Simulation summary

MgCdHg4S6 in Cm (-1.6% uniaxial strain along [100]) was studied in PET-OMat-S (machine-learned potential), where its energy relative to the unstrained cell equals 0.955 meV/atom and its uniaxial stress, positive in tension equals -0.721 GPa.
Within r2SCAN+U, MgMn<sub>5</sub>Cr(PO<sub>4</sub>)<sub>6</sub> in No. 1 is found to have a formation energy of -2.4 eV per atom.
Within DFT-r2SCAN, ScCu4Zn2 in I4/mmm is found to have a states at the Fermi level of 0.50 per eV per atom.
Within DFT-r2SCAN, Ag<sub>2</sub>SiF<sub>6</sub> (silver fluorosilicate) in No. 12 is found to have a bulk modulus of 26 GPa.
Within r2SCAN+rVV10, SrTe<sub>2</sub> in No. 15 is found to have a computed least direct gap of 0.43 eV and a computed band gap with spin-orbit coupling of 0.30 eV.
Cr<sub>2</sub>InCl<sub>6</sub>(10-11) in No. 162 (12.7 Å film) was studied in DFT-r2SCAN, where its surface energy equals 0.1 J/m².
Na2SmYTe4 in P2/m was studied in DFT-HSE06 (remark: 4f levels left out), where its computed band gap equals 1.8 eV.
CaYPd8B2 in P6/mmm was studied in DFT-r2SCAN, where its states at the Fermi level per eV per atom of its element (Ca 3d) equals 0.13, its states at the Fermi level per eV per atom of its element (Y 4d) equals 0.32, its states at the Fermi level per eV per atom of its element (Pd 4d) equals 0.14 and its states at the Fermi level per eV per atom of its element (B 2p) equals 0.22.